DFT results

Compound  Method  Remark  Fermi level at 300 K [eV]  Acceptor level [eV]  Log10 of the compensating charge per cm³  Log10 of the solubility per cm³  Supersaturation [eV]
ZnO grown in a hydrogen ambient (10^0 bar, 1300 °C, anion share 1) with Li at a doping level of 10^20.2 cm⁻³ and given a post-growth anneal at 800 °C  VASP (PBEsol)  hydrogen from H2 or its compound with the anion, whichever gives it the lower chemical potential  0.0475  0.234  15.42  21.48  -0.772